Computed values

We ran r2SCAN on trigonal Sr$_{3}$Ga$_{3}$Ge$_{2}$NbO$_{14}$ (P321) and found that its ordinary refractive index is 1.830 and its refractive index for light polarized along the c axis is 1.910. When Au2SnS3 (Cmc21) is calculated with r2SCAN, the n (E ∥ a) is 2.326, the refractive index n$_{b}$ (E ∥ b) is 2.691 and the refractive index for light polarized along the c axis is 2.682. We ran r2SCAN on tetragonal BaSrMg$_{2}$F$_{8}$ (I$\bar{4}$) and found that its ordinary refractive index is 1.439 and its refractive index for light polarized along the c axis is 1.447. We ran r²SCAN and r²SCAN+rVV10 on orthorhombic AsPS$_{3}$ (Ima2) and found that its n (E ∥ a) is 2.543, its refractive index n$_{b}$ (E ∥ b) is 2.065 and its refractive index for light polarized along the c axis is 2.005.